First-principles data

- CrSnAsO6 (space group P42nm): r2SCAN+U heat capacity at constant volume (50 K) 11.7 J/(mol K), heat capacity at constant volume (100 K) 47.7 J/(mol K), heat capacity at constant volume (200 K) 115.2 J/(mol K), heat capacity at constant volume (298 K) 156.6 J/(mol K), heat capacity at constant volume (600 K) 202.5 J/(mol K), heat capacity at constant volume (1000 K) 216.0 J/(mol K)
- La5Sb3Br (space group P63/mcm): r2SCAN+rVV10 energy above the convex hull 0.0 meV/atom, cohesive energy of the solid 4.90 eV/atom, DOS(EF) 0.58 per eV per atom, γ_band 12.42 mJ/(mol K²), calculated density 6.96 g/cc, E_form (SOC) -1.459 eV/atom
- BaMnNiAs2 (space group I-4m2): r2SCAN meta-GGA energy above the convex hull 52 meV/atom, cohesive energy of the solid 3.95 eV/atom, DOS(EF) 0.42 per eV per atom, γ_band 4.95 mJ/(mol K²), calculated density 6.21 g/cc
- Fe8Rh3Pd (space group Immm): r2SCAN, harmonic upper bound over lower bound of the lowest forbidden phonon frequency range (DFT-r2SCAN, 1 if there is none) 1, zero-point vibrational energy (ZPVE) from the r2SCAN meta-GGA 36.4 meV/atom, entropy of lattice vibrations at 298 K at the r2SCAN level 343 J/(mol K)
- Ba3Pt2Bi4 (space group C2/m): r2SCAN+rVV10 energy above the convex hull 39 meV/atom, cohesive energy of the solid 4.07 eV/atom, DOS(EF) 0.24 per eV per atom, γ_band 5.13 mJ/(mol K²), calculated density 9.08 g/cc, E_form (SOC) -0.802 eV/atom
- Mo3Cu (space group Pm-3n): PBEsol+DMFT electronic heat capacity coefficient 7.256 mJ/(mol K²)
- CuAlCl4 (space group P-42c): r2SCAN meta-GGA vib. entropy (50 K) 37.8 J/(mol K), vib. entropy (100 K) 88.2 J/(mol K), vib. entropy (200 K) 162.6 J/(mol K), vib. entropy (298 K) 214.2 J/(mol K), vib. entropy (600 K) 313.2 J/(mol K), vib. entropy (1000 K) 388.2 J/(mol K)
- ZrRhNiCu (space group Pmmm), +1.5% uniaxial strain along [001]: PBEsol+DMFT electronic heat capacity coefficient 1.900 mJ/(mol K²)